Computed values

[PBEsol+DMFT] AlCrSe3 (space group No. 11): largest local d moment surviving at long times in the paramagnet = 3.248 μ_B, maximum short-time (τ = 0) d-shell moment = 3.443 μ_B
[PBEsol+DMFT] NbZr2N (space group No. 194): largest local d moment surviving at long times in the paramagnet = 0.176 μ_B, maximum short-time (τ = 0) d-shell moment = 1.798 μ_B, ratio of the quasiparticle effective mass to the band mass = 1.071